First-principles data

Task: estimate the DFT (r2SCAN) result for potassium yttrium polyphosphate (P2_1) (remark: signs depend on the cell's orientation).
Answer: r61 -0.06 pm/V and r63 0.04 pm/V